Calculated properties

MACE-MPA-0 (machine-learned potential) predicts that Ba₃P₂O₂Se₆ [P3̄m1, #164] has a conventional cell volume (13 atoms) of 371.7 Å³.
r²SCAN predicts that LaYAgAl [F4̄3m, #216] has a unit cell volume of 420.8 Å³ and a number of atoms in the cell of 16.
HSE06+D3 gives kyawthuite (bismuth antimonate) a unit cell volume of 303.4 Å³ and a number of formula units Z of 4.
r2SCAN+rVV10 gives rock-salt ytterbium monotelluride a volume of the unit cell (8 atoms) of 241.4 Å³.
r2SCAN+rVV10 gives RbTl₂SnBr₅ [Cmcm, #63] a unit cell volume of 1270 Å³ and a number of atoms in the cell of 36.
r²SCAN predicts that Ba2MgZn2 [C2/c] has a unit cell volume of 652.0 Å³ and a number of formula units Z of 4.
PBEsol predicts that SrCaHf2O6 [P4/mmm] has a unit-cell volume (10 atoms) of 137.7 Å³.
r²SCAN gives La₄Fe₄Si₅Ge₃ [Cm, #8] a volume of the conventional unit cell of 586.2 Å³, a number of formula units Z of 2 and a volume per atom of 18.32 Å³.